Calculated properties

r2SCAN+U predicts that Co3(AsO4)2 [#2] has a total spin moment of 0.00 μB per formula unit.